Calculated properties

TiNb2MoAs4 (Pm) was studied in r²SCAN, where its formation energy equals -0.7 eV atom⁻¹.
Al2Mg2N4Sr (Cm, #8) was studied in r²SCAN, where its electron Fröhlich coupling constant equals 1.17, its electron polaron stabilization energy equals 73 meV, its electron polaron effective mass equals 0.38 mₑ, its Fröhlich polaron coupling constant for holes equals 2.40, its binding energy of the hole polaron equals 152 meV and its hole polaron effective mass equals 2.0 mₑ.
Ag2BiV3S6 (P-62m) was studied in r²SCAN, where its average Bader charge of Ag equals 0.21 e, its average Bader charge of Bi equals 0.41 e, its average Bader charge of V equals 1.45 e and its average Bader charge of S equals -0.86 e.
Br2O4Rb5Sb (Amm2, #38) was studied in HSE, where its theoretical minimum direct band gap equals 3.96 eV, its theoretical band gap with SOC equals 3.83 eV and its theoretical minimum direct band gap with spin-orbit coupling equals 3.89 eV.